Computed values

## RuAgP (space group F-43m)
PBEsol+DMFT results
electronic heat capacity coefficient γ: 4.260 mJ/(mol K²)

## Co2Cr (space group Immm)
PBEsol+DMFT results
electronic heat capacity coefficient γ: 18.156 mJ/(mol K²)